According to DFT-r2SCAN, KInOF2 in P4/mmm has a volume of 15.2 Å³ per atom.

At the DFT-r2SCAN level, Cs2Nb3TcO12 in Pmn21 shows a volume of 15.9 Å³ per atom.